Q: What does GW (G₀W₀@HSE06) give for trigonal PbH₂CdO₂Cl₂ in #156?
A: The calculated lowest direct bandgap is 5.319 eV.

Q: What does r2SCAN give for orthorhombic Y₂Cu₃Al₅ in #72?
A: The real part of the dielectric function at 633 nm is 1.3 and the imaginary permittivity ε″ at 633 nm is 14.

Q: What does r²SCAN+rVV10 give for monoclinic Rb₂TlBi in #11?
A: The constant-volume specific heat capacity at 298 K is 0.169 J/(g K).

Task: estimate the HSE06 result for orthorhombic GeSi₂O₆ in #19.
Answer: calculated Eg 6.4 eV

Task: estimate the HSE06 result for Nb(Ti) in melt-quenched amorphous O₆₀Sr₂₀Ti₂₀ (mean over sites) (remark: this method missed its lab check; a learned potential made the glass; only 2 of 6 sites gave a value).
Answer: vertical CTL (-1 → 0) vs. VBM 3.28 eV and vertical trap depth below the conduction band edge for q = -1 → 0 1.62 eV

Q: What does r2SCAN give for Mn2FeSnN in P4/mmm?
A: The main component Vzz of the EFG tensor at Sn is 5.60 ×10²¹ V/m², the asymmetry parameter of the electric field gradient at Sn is 0.45, the main component Vzz of the EFG tensor at N is -0.65 ×10²¹ V/m², the asymmetry parameter of the electric field gradient at N is 0.50, the N quadrupolar coupling magnitude is 0.321 MHz and the highest-frequency N NQR line is 0.280 MHz.

Task: estimate the r2SCAN result for rhombohedral NaPtO₃ in #148.
Answer: main component Vzz of the EFG tensor at Na -0.04 ×10²¹ V/m², asymmetry parameter of the electric field gradient at Na 0.00, Na quadrupolar coupling magnitude 0.103 MHz, highest-frequency Na NQR line 0.051 MHz, main component Vzz of the EFG tensor at O -10.7 ×10²¹ V/m² and asymmetry parameter of the electric field gradient at O 0.66

Q: What does r²SCAN+U give for monoclinic BaPu₂Cl₈ in #8?
A: The cell volume per atom is 26 Å^3/atom.